Calculated properties

crystal & space group & theory & remark & result \\
\hline
Zr₄Ir₃Co & Pm & r2SCAN meta-GGA & - & volume of the conventional unit cell 142.7 Å³; number of atoms in the cell 8 \\
Ga₂Al₂As₃Sb & C2 & r2SCAN+rVV10 & - & volume of the conventional unit cell 385.2 Å³; number of formula units Z 2 \\
GdAg6In6 & C2/m & PBE+U & - & volume of the conventional unit cell (26 atoms) 560.8 Å³ \\
ZnTe & P6₄22 & WC & - & volume of the conventional unit cell 150.3 Å³; number of atoms in the cell 6 \\
AlBNSb & P6̄m2 & DFT-LDA & - & volume of the conventional unit cell 64.42 Å³; number of formula units Z 1 \\
AgCu₂Al & F4̄3m & GGA-PBEsol & - & volume of the conventional unit cell 215.5 Å³; number of atoms in the cell 16 \\
SrMgRhZn₂ & P4/mmm & r2SCAN meta-GGA & - & volume of the conventional unit cell 114.6 Å³; number of atoms in the cell 5; volume per atom 22.92 Å³ \\
Zr₅AsSb₃ & P6₃/mcm & MACE-MPA-0 (machine-learned potential) & - & volume of the conventional unit cell (Z = 2) 384.5 Å³ \\
NbGeSb & P4/nmm & r2SCAN meta-GGA & - & volume of the conventional unit cell 114.8 Å³; number of atoms in the cell 6 \\
TiSTe & R-3m & HSE06+D3(BJ) & - & volume of the conventional unit cell (hexagonal axes, 18 atoms) 389.7 Å³ \\
body-centered cubic Ta & - & EAM (force field) & - & volume of the conventional unit cell 36.02 Å³; number of atoms in the cell 2 \\
InSiTe₃ & P3̄1m & BEEF-vdW & - & volume of the conventional unit cell 338.6 Å³; number of formula units Z 2; volume per atom 33.86 Å³ \\
rutile VO₂ & P4₂/mnm & SevenNet-0 (machine-learned potential) & doubtful: it relaxed to a cell whose proportions differ from the given one's by over 8% & volume of the conventional unit cell 61.88 Å³; number of formula units Z 2 \\
CuBC₄N₄ & P4̄3m & r2SCAN meta-GGA & - & volume of the conventional unit cell 156.3 Å³; number of formula units Z 1 \\
HfSSe & P3m1 & SevenNet-l3i5+D3(BJ) (machine-learned potential) & - & volume of the conventional unit cell 69.03 Å³; number of atoms in the cell 3; volume per atom 23.01 Å³ \\
Ti4N3 & Cmmm & PET-MAD-S 1.6 (machine-learned potential) & - & volume of the conventional unit cell (14 atoms) 150.4 Å³ \\
Ac6NiI10 & P-1 & r2SCAN+rVV10 & - & volume of the conventional unit cell (17 atoms) 766.4 Å³ \\
Na₂SnGeBr₆ & R3 & GGA-PBEsol & - & volume of the conventional unit cell (hexagonal axes) 921.0 Å³; number of atoms in the cell 30 \\
BaLuO₆Cl & P312 & WC & - & volume of the conventional unit cell 132.4 Å³; number of formula units Z 1 \\
Ba₂Ga₄SeS₃Te₄ & Pm & GGA-PBEsol & - & volume of the conventional unit cell 426.5 Å³; number of atoms in the cell 14; volume per atom 30.46 Å³ \\
Sn₂Si & P3̄m1 & GFN1-xTB (tight binding) & - & volume of the conventional unit cell (6 atoms) 177.8 Å³; volume per atom 29.64 Å³ \\
face-centered tetragonal In & - & r2SCAN meta-GGA & - & volume of the conventional unit cell (2 atoms) 52.75 Å³ \\
PbZn₂SnS₄ & Pmmm & GGA-PBEsol & - & volume of the conventional unit cell (Z = 1) 162.8 Å³ \\
ordered MoTe₀.₅Se₁.₅ & P3m1 & rev-vdW-DF2 & - & volume of the conventional unit cell (6 atoms) 129.8 Å³; volume per atom 21.64 Å³ \\